{"compound": "Sn3F8 (tritin octafluoride)", "space_group": "P2_1/c", "system": "Fe interstitial defect", "method": "the study of a defect in DD-RSH-CAM (in r2SCAN+rVV10's lattice)", "defect acceptor level above the VBM (DD-RSH-CAM) [eV]": 3.76}